Simulation summary

Within r²SCAN, BaLaZn2In2 (P-3m1) is found to have a density of 6.136 g/cc, a mean nearest-neighbour distance of 3.038 Å, a cell parameter a of 4.871 Å, a unit-cell edge length c of 8.384 Å, an avg. distance from Zn to its 7 NNs of 3.058 Å and an avg. distance from In to its 7 NNs of 3.091 Å. SrMo2O4 (P42/mmc) was studied in r²SCAN, where its density equals 4.99 g/cc, its decomposition energy ΔE_d (compound minus competing phases) equals 197 meV per atom and its cohesive energy equals 5.67 eV/atom. trigonal barium magnesium rhodium oxide (Ba₃MgRh₂O₈) (No. 164) was studied in r²SCAN, where its density equals 5.935 g/cc, its mean nearest-neighbour distance equals 2.085 Å, its cell parameter a equals 5.667 Å, its unit-cell edge length c equals 7.748 Å and its mean bond length between the Mg site and its 6 nearest neighbours equals 2.087 Å. monoclinic lithium bismuth copper oxide (Li₂BiCu₄O₈) (No. 13) was studied in r²SCAN, where its density equals 5.77 g/cc, its decomposition energy ΔE_d (compound minus competing phases) equals 102 meV per atom, its cohesive energy equals 3.93 eV/atom and its DOS at E_F equals 0.12 per eV per atom.